DFT (r2SCAN) run on strontium magnesium fluoride (Cmc2_1) (remark: has imaginary modes) finished: largest imaginary phonon frequency = -17 1/cm, max. phonon frequency = 575 1/cm, highest longitudinal-optic mode frequency at the Brillouin zone centre = 575 1/cm
r²SCAN+rVV10 run on AlTaS4 (P2/m) (remark: has imaginary modes) finished: largest imaginary phonon frequency = -153 1/cm